SnGaSe$_3$ in Cmc2$_1$; r²SCAN+rVV10; average Bader volume of Ga 15.1 Å³; average Bader volume of Sn 19.6 Å³; average Bader volume of Se 32.5 Å³
NbNi6Zn in P4/mmm; r2SCAN; absorption cross section per particle volume (C$_{abs}$/V) for a small sphere immersed in water, 400 to 700 nm 11 μm²/μm³; absorption cross section per particle volume (C$_{abs}$/V) for a small sphere immersed in water, 700 to 1350 nm 2.3 μm²/μm³
PtNiLa$_3$KTe$_3$ in P-3m1; r²SCAN+rVV10; total magnetic moment per atom 0.00 Bohr magnetons per atom
A15 Nb3Al in Pm-3n, -0.5% uniaxial strain along [001]; r2SCAN; cell volume per atom 17.4 Å³/atom
Pu$_3$NaCs$_2$O$_{12}$ in R-3m; r2SCAN; effective DOS N$_v$ (T = 300 K) 2.7e+20 cm^-3; energy offset ΔE to the next same-spin valence band 0.19 eV; energy spacing ΔE between the α- and β-spin valence-band tops 0.09 eV
InBiCs$_2$Br$_6$ in P2$_1$/c; HSE06; calculated lowest direct bandgap 1.48 eV; calculated fundamental gap including spin–orbit effects 0.47 eV; calculated E$_g$^dir (with SOC) 0.47 eV
Ba$_2$B$_6$O$_{13}$H$_4$ in P2$_1$; r2SCAN; E_above_hull 0.0 meV per atom; cohesive energy of the solid 5.94 eV per atom; calculated density 3.69 g cm⁻³
Mg2HfPd8 in C2/m; r2SCAN; imaginary dielectric function ε$_2$ (interband only) at 0.5 eV 65; imaginary dielectric function ε$_2$ (interband only) at 0.75 eV 43; imaginary dielectric function ε$_2$ (interband only) at 1 eV 39; imaginary dielectric function ε$_2$ (interband only) at 1.25 eV 34; imaginary dielectric function ε$_2$ (interband only) at 1.5 eV 28; imaginary dielectric function ε$_2$ (interband only) at 2 eV 22
La8Sb3PTe4 in R-3m; r²SCAN+rVV10; width of the hyperbolic frequency range 0.00 eV; mean imaginary part of the interband dielectric function from 800 to 2500 nm 3.3
Mn$_2$CaSr$_3$O$_5$S$_2$ in I-4m2; r2SCAN; u$_{rms}$ of O along c at 298 K 0.101 Å; rms displacement of O perpendicular to c at 298 K 0.082 Å; u$_{rms}$ of S along c at 298 K 0.097 Å; rms displacement of S perpendicular to c at 298 K 0.108 Å
scheelite-type BaWO4 in I41/a, on the r2SCAN structure; DD-RSH-CAM with spin-orbit coupling; calculated lowest direct bandgap 8.29 eV
ScAlO3 perovskite in Pnma; the study of doping limits (r²SCAN, against HSE06's band edges); n-type doping limit below the conduction band minimum 1.12 eV; lowest Fermi level attainable by p-type doping, referenced to the VBM 0.74 eV
SmRu2 in Fd-3m; r2SCAN (remark: 4f moments left out); fractional change in magnetic moment per fractional change in volume 5.30
Ru$_5$Nb$_2$Ta in Pbam; r2SCAN; mean imaginary part of the interband dielectric function from 800 to 2500 nm 41
AlP(110)/PbI$_2$(0001) [4H polytype] interface, coincidence cell 2; r²SCAN+rVV10 with HSE06 band edges; VBO (film relative to the substrate) 0.503 eV; CBO (film relative to the substrate) 0.569 eV
Bi$_2$Zn$_2$Ba$_2$O in P6$_3$/mmc; r²SCAN + SOC (remark: The undoped crystal's own electrons and holes change the coefficient by 10 μV/K or more up to 10¹⁸ per cm³ at 300 K, up to 10¹⁹ at 600 K and up to 10²⁰ at 900 K, and the second set's often at heavier doping and lower temperature too. Those values, of which some even have their sign reversed, hang on the gap, and on giving electrons and holes the same relaxation time. r2SCAN can close a real gap); intrinsic carrier density at room temperature 3e+17 cm^-3; intrinsic carrier density at 600 K 2.9e+18 cm^-3; intrinsic carrier density at 900 K 1.1e+19 cm^-3